DFT results

Compound & Symmetry & System & Functional & Result \\
\hline
tetragonal La$_{2}$MgZn$_{3}$Ga$_{4}$ & P$\bar{4}$m2, no. 115 & - & r2SCAN & energy above hull 23 meV/atom; cohesive energy 3.08 eV/atom; states at Fermi level 0.31 per eV per atom; unenhanced Sommerfeld coefficient 7.2 mJ/(mol K²); density 6.37 g/cm³ \\
Mg5AuZn2 & I4/mcm & - & r2SCAN & energy above hull 56 meV/atom; cohesive energy 2.09 eV/atom; states at Fermi level 0.24 per eV per atom; unenhanced Sommerfeld coefficient 4.48 mJ/(mol K²); density 4.90 g/cm³; formation energy with spin-orbit coupling -0.229 eV/atom \\
hexagonal Hf$_{3}$NiRh$_{2}$Al$_{3}$ & P$\bar{6}$2m, no. 189 & - & r2SCAN & energy above hull 0.0 meV/atom; cohesive energy 5.88 eV/atom; states at Fermi level 0.56 per eV per atom; unenhanced Sommerfeld coefficient 11.97 mJ/(mol K²); density 9.95 g/cm³; formation energy with spin-orbit coupling -0.839 eV/atom \\
SrAl2P2 & P63/mmc & - & r2SCAN & vibrational entropy (50 K) 8.0 J/(mol K); vibrational entropy (100 K) 34.0 J/(mol K); vibrational entropy (200 K) 87.5 J/(mol K); vibrational entropy (298 K) 129.0 J/(mol K); vibrational entropy (600 K) 210.5 J/(mol K); vibrational entropy (1000 K) 273.0 J/(mol K) \\
orthorhombic LaRuGe$_{2}$ & Pnma, no. 62 & - & r2SCAN & energy above hull 39 meV/atom; cohesive energy 5.21 eV/atom; states at Fermi level 0.48 per eV per atom; unenhanced Sommerfeld coefficient 4.52 mJ/(mol K²); density 7.78 g/cm³ \\
hexagonal TaRhP & P$\bar{6}$2m, no. 189 & - & r2SCAN & energy above hull 46 meV/atom; cohesive energy 6.44 eV/atom; states at Fermi level 0.38 per eV per atom; unenhanced Sommerfeld coefficient 2.67 mJ/(mol K²); density 12.27 g/cm³; formation energy with spin-orbit coupling -0.838 eV/atom \\
monoclinic KNiPaTe$_{3}$ & P2$_{1}$/m, no. 11 & - & r²SCAN+rVV10 & energy above hull 60 meV/atom; cohesive energy 4.26 eV/atom; states at Fermi level 0.33 per eV per atom; unenhanced Sommerfeld coefficient 4.62 mJ/(mol K²); density 6.24 g/cm³; formation energy with spin-orbit coupling -0.899 eV/atom \\
tetragonal Sc$_{4}$RuCo & P4/mmm, no. 123 & (001) plane strained biaxially by +1.5% & PBEsol+DMFT & electronic heat capacity coefficient γ 18.864 mJ/(mol K²) \\